Computed values

formula  symmetry  functional  dip position in the reflection spectrum [nm]  reflectivity at the dip wavelength [%]
Ba2SrGa2Al3  P63/mmc  r2SCAN meta-GGA  570  50